Computed values

formula	symmetry	case	theory	remark	result
SmRh2B2C	I4/mmm, #139	-	DFT-r2SCAN	-	K0 211 GPa
Pt2Te3	R-3c, #167	-	DFT-r2SCAN	-	cell parameter a 6.915 Å; c-axis length 18.18 Å
ordered Mg0.5Cd0.5S	R3m, #160	mobile holes (h⁺)	r2SCAN+SOC	-	Seebeck coefficient α for a doping density of 1e+18/cm³ at 900 K 745 μV/K; Seebeck coefficient α for a doping density of 1e+19/cm³ at 900 K 547 μV/K; Seebeck coefficient α for a doping density of 1e+20/cm³ at 900 K 350 μV/K; Seebeck coefficient α for a doping density of 1e+21/cm³ at 900 K 166 μV/K
VCu2Zn3	P4/mmm, #123	-	DFT-r2SCAN	-	hyperbolic window width 0.00 eV; average interband ε₂ between 800 and 2500 nm 37
Ca5N2Se2	C2/m	-	DFT-r2SCAN	-	E_above_hull 102 meV per atom; crystal binding energy relative to isolated atoms 4.27 eV atom⁻¹; density 3.27 g/cm3
TiHg2Cd	P4/mmm, #123	-	DFT-r2SCAN	-	resistivity–mean free path product along the worst axis 13.5 ×10⁻¹⁶ Ω m²; spin polarization of the current -68 %
ZrTi2Rh3	P4/mmm, #123	-	DFT-r2SCAN	-	Fermi-level DOS projected onto Zr 4d orbitals (per eV per Zr atom) 0.94; Fermi-level DOS projected onto Ti 3d orbitals (per eV per Ti atom) 0.73; Fermi-level DOS projected onto Rh 4d orbitals (per eV per Rh atom) 0.44
Ta2O3(TeO3)2	P2_1/c, #14	-	DFT-r2SCAN	-	density 6.51 g/cm3; energy above the convex hull of competing phases -7 meV per atom; crystal binding energy relative to isolated atoms 5.71 eV atom⁻¹
La2AgAuIn2Ga4	C2, #5	ε_biax = +1.6% in the (001) plane	DFT-HSE06	-	calculated bandgap 0.00 eV
Al2O3	R-3c	Pt migration by the interstitial mechanism, corundum, charge +2, unpaired electrons: 2	DFT-r2SCAN	If the spin changes on the way, to 0 unpaired electrons, the barrier in r2SCAN could be as low as 1.50 eV; If the spin changes on the way, to 0 unpaired electrons, the barrier in HSE06 could be as low as 1.47 eV	migration energy (Em) for three-dimensional transport 2.58 eV
GaSiO3	P-31m, #162	-	DFT-r2SCAN	-	V/N 11.5 Å3/atom
CuMn2InS4	I-42m, #121	-	DFT-HSE06	-	density 3.957 g/cm3; ⟨dNN⟩ 2.388 Å; cell parameter a 5.578 Å; c-axis length 11.23 Å; mean S-site bond distance (CN = 4) 2.422 Å
Ti7Sn4	R-3m, #166	(02-21) facet	DFT-r2SCAN	-	molecular H2O adsorption energy (DFT, r2SCAN) -1.06 eV
TiMnIrSi	F-43m, #216	at T = 600 K	DFT-r2SCAN	-	upper cut-off frequency enclosing 50% of the integrated spectral thermal conductivity κ(ω) 95 cm^-1; upper cut-off frequency enclosing 90% of the integrated spectral thermal conductivity κ(ω) 291 cm^-1
periclase (MgO)	-	gallium–boron defect pair (Ga_Mg–B_Mg)	PBE0	-	charge-state transition level (2+/0) referenced to the VBM 5.48 eV
Rh3SbTe	Pmc2_1, #26	-	DFT-r2SCAN	-	formation energy from the elements -0.35 eV atom⁻¹
GeSe2F5	C2/m, #12	(2 0 -1) facet, terminated by F over F and Se	r2SCAN+rVV10	-	shift of the outer F atoms toward the vacuum, relative to the slab midplane 0.00 Å
KPr(SO4)2	P-1, #2	-	DFT-r2SCAN	-	one-dimensional rms displacement of K atoms at 0 K 0.060 Å; one-dimensional rms displacement of Pr atoms at 0 K 0.035 Å; one-dimensional rms displacement of S atoms at 0 K 0.042 Å; one-dimensional rms displacement of O atoms at 0 K 0.062 Å
CaNiGeSi2	I4mm, #107	-	DFT-r2SCAN	-	Fermi-level DOS projected onto Ca 3d orbitals (per eV per Ca atom) 0.12; Fermi-level DOS projected onto Ni 3d orbitals (per eV per Ni atom) 0.26; Fermi-level DOS projected onto Ge 4s orbitals (per eV per Ge atom) 0.017; Fermi-level DOS projected onto Ge 4p orbitals (per eV per Ge atom) 0.30; Fermi-level DOS projected onto Si 3p orbitals (per eV per Si atom) 0.20
a-Zn0.6Ti0.4O1.4/Si interface	-	-	DFT-r2SCAN	a learned potential made the glass; this method failed its lab check	insulator density 4.396 g/cm3; gate dielectric optical permittivity ε_opt 4.206
Ba3AgIn	Cmcm	-	r2SCAN+rVV10	-	d(log moment)/d(log volume) 3.38; incompressibility K 17.1 GPa
Ti4Zn	I4/mmm, #139	-	DFT-PBEsol	-	formation energy from the elements -0.08 eV atom⁻¹
ScZr2Fe	Immm	-	DFT-r2SCAN	metallic, and in good metals electrons carry most of the heat	K/μ 1.78; speed of longitudinal sound waves 5.15 km s⁻¹; shear-wave speed cs 2.92 km s⁻¹; average speed of sound 3.24 km s⁻¹; Debye temperature TD 356 K; lower limit of lattice thermal conductivity 0.83 W m-1 K-1
Sr2Ag2US6	C2/m, #12	-	r2SCAN+rVV10	-	occupied S 3p band center relative to the valence band maximum -2.45 eV